Simulation summary

Ru6GaAl5 (Immm); DFT-r2SCAN; G-modulus: 115 GPa; Young's modulus: 295 GPa; Poisson coefficient: 0.28; density: 8.44 g cm⁻³; bulk modulus of elasticity: 223 GPa; universal anisotropy factor AU: 0.20